DFT results

Formula	Symmetry	Functional	Result	measured
Ni5SbP	P4/mmm	r²SCAN	volume scaling exponent of the magnetic moment 7.77; B 193 GPa	-
SrFe2As2	I4/mmm	MS2	Fe spin moment 2.54 Bohr magnetons	ordered moment 0.94 μB (for Fe)
Mg₄N₈Nb₃Zr	R-3m	r²SCAN	EFG tensor eigenvalue Vzz for Zr -1.07 ×10²¹ V/m²; asymmetry parameter η of the Zr EFG tensor 0.00; abs(CQ) for Zr 4.55 MHz; highest Zr NQR frequency 1.37 MHz; EFG tensor eigenvalue Vzz for Nb -2.94 ×10²¹ V/m²; asymmetry parameter η of the Nb EFG tensor 0.59	-
Ag₄Al₅La₂	Immm	r²SCAN	C44 38.5 GPa; C55 41.0 GPa; C66 51.7 GPa	-